monoclinic Ag$_{5}$Au$_{2}$Pd (Cm); r2SCAN meta-GGA; unscreened Drude plasma energy: 6.78 eV; smallest principal Drude plasma energy ħω_p: 6.53 eV; localised surface plasmon Q factor (−ε$_{1}$/ε$_{2}$) for 633 nm light: 1.3; solar absorptance of an opaque sample: 23 %; VLT (10 nm film): 41 %; width of the hyperbolic region: 0.00 eV
orthorhombic Ag$_{2}$Ba$_{3}$Pd (Pnma); r2SCAN meta-GGA; Ba 5d contribution to N(E$_{F}$) in states per eV per Ba atom: 0.55; Pd 4d contribution to N(E$_{F}$) in states per eV per Pd atom: 0.088; Ag 4d contribution to N(E$_{F}$) in states per eV per Ag atom: 0.018
Ba3O2S (P-3m1); GGA-PBEsol; second-order elastic constant C$_{13}$: 45.13 GPa; second-order elastic constant C$_{33}$: 99.98 GPa; second-order elastic constant C$_{44}$: 37.87 GPa; ν$_{H}$: 0.294; longitudinal sound velocity v$_{l}$ (polycrystalline): 4.339 km/s; polycrystalline shear wave velocity: 2.344 km/s
Hf2ZrPt9 (P4/mmm); r2SCAN meta-GGA; wavelength at the reflectance minimum: 530 nm; reflectance R(λ$_{dip}$): 53 %
trigonal La$_{3}$S$_{2}$Te (10-12) surface (P-3m1); GGA-PBEsol; surface energy: 0.58 J/m²
Sr2ZnWO6 (I4/m), (101) surface, ending in half a plane of Zn over O; r2SCAN meta-GGA; outward relaxation of surface Zn atoms relative to the slab center: -0.61 angstrom
orthorhombic Hg$_{5}$STe$_{4}$ (152) surface (Imm2); r2SCAN+rVV10; surface energy: 0.27 J/m²
cubic CuRu$_{2}$W (Fm-3m); PET-OMat-S (machine-learned potential); min. optical phonon freq. at Γ (imag. as negative): 124.2 cm-1
tetragonal CuMgZr$_{2}$ (P4mm); r2SCAN meta-GGA; free-carrier plasma frequency: 3.80 eV; rms band velocity at the Fermi level: 4.88 ×10⁵ m/s; ρ$_{0λ}$ product: 18.1 ×10⁻¹⁶ Ω m²; lowest free-carrier plasma energy: 3.59 eV; largest principal plasma frequency: 3.90 eV; figure of merit ρλ along the optimal transport axis: 17.1 ×10⁻¹⁶ Ω m²
hexagonal Ba$_{3}$IrO$_{6}$ (P6$_{3}$/mmc); r2SCAN meta-GGA (remark: the magnetic order is undecided); magnetic moment: 0.00 μB per atom
tetragonal BiCu$_{2}$GdO$_{2}$S$_{2}$ (P4mm); r2SCAN shifted to the HSE06 gap; calculated absorption onset energy minus bandgap: 0.04 eV; direct optical absorption onset E$_{onset}$ at 10 μm⁻¹: 2.84 eV; α at 589 nm (direct transitions only): 2.7 per μm; photovoltaic efficiency limit of a 0.5 μm film from direct optical transitions: 25.7 %
rhombohedral Pd$_{3}$Te$_{2}$ (R32); r2SCAN meta-GGA; density: 8.86 g/cm^3; cohesive energy (E$_{coh}$): 3.77 eV per atom; DOS(E$_{F}$): 0.336 per eV per atom; vs experiment: Pd3Te2 (Rh3Te2 type, Cmcm): density = 9.87 g/cm³ (X-ray density, X-ray diffraction)
rhombohedral AsIRa$_{2}$ (R-3m); r2SCAN+D3(BJ) (remark: doubtful); reciprocal of the direction-averaged inverse hole effective mass: 1.377 m_e
Zr2Fe3Si (P63/mmc), (11-21) surface; r2SCAN meta-GGA; surface energy: 2.42 J/m²
MnInF5 (C2/c); r2SCAN+U; average QTAIM atomic volume of Mn: 10.5 Å3; average QTAIM atomic volume of In: 11.3 Å3; average QTAIM atomic volume of F: 16.2 Å3
monoclinic AuS$_{3}$ScSr (P2$_{1}$/m), for T = 600 K; r2SCAN meta-GGA; frequency ω at which the normalized cumulative κ$_{L}$ reaches 50%: 56 cm-1; frequency ω at which the normalized cumulative κ$_{L}$ reaches 90%: 193 cm-1
cuprostibite (dicopper antimonide); r2SCAN meta-GGA (remark: metallic, and in good metals electrons carry most of the heat); electronic thermal conductivity LσT at 300 K (Wiedemann–Franz): 78 W/m-K; B/G: 2.54; longitudinal sound velocity: 4.28 km/s; transverse acoustic velocity: 2.17 km/s; average acoustic velocity: 2.43 km/s; Debye temp.: 287 K; minimum lattice thermal conductivity κ$_{min}$: 0.75 W/m-K
tetragonal CdH$_{2}$Ho$_{2}$ (I4/mmm); r2SCAN meta-GGA; density: 8.80 g/cm^3; E$_{compound}$ − E$_{competing}$ phases: -23 meV per atom; DOS(E$_{F}$): 0.30 per eV per atom
Rb2NaAgTiSe4 (C222), at 4 GPa; r2SCAN+D3(BJ)-ATM; min. optical phonon freq. at Γ (imag. as negative): 18.91 cm-1; mean high-frequency relative permittivity: 4.865; static refractive index n(0) averaged over directions: 2.206
AlMo2O6 (P42/mnm); HSE06 hybrid DFT; maximum on-site magnetic moment: 0.42 μB; saturation magnetic polarisation J$_{s}$: 0.00 T; energy by which FM order is favored over the best competing order: -22.1 meV per magnetic atom
LiGaGe2Si5As2 (P31m); Slack's formula on r2SCAN+rVV10's elastic constants; lattice thermal conductivity at 300 K from the Slack model: 1.7 W/m-K
LiNbO3-type zinc metagermanate, Ni$_{\mathrm{Zn}}$ center, 1 out of 8; GGA-PBEsol; calculated gap between the highest occupied and lowest unoccupied levels: 0.619 eV
Mg6HgMnO8 (P4/mmm), temperature: 300, grain: 20, mass of: Hg, mass: 65.4; Boltzmann equation in r2SCAN+U, with Hg's mass set to 65.4 (remark: without scattering by spins); κ$_{lat}$,b(300 K) from r²SCAN+U BTE calculations with the mass of one atomic species changed: 5.54 W/m-K; κ$_{L}$ along c at 300 K (r2SCAN+U BTE, modified mass for one element): 4.14 W/m-K; κ$_{l}$,avg (grain size 20 nm, T = 300 K, BTE/r2SCAN+U, mass of one species changed): 3.13 W/m-K
monoclinic Ba$_{6}$BiBr$_{3}$Sb$_{2}$ (C2/m); r2SCAN+SOC; heat of formation: -1.81 eV per atom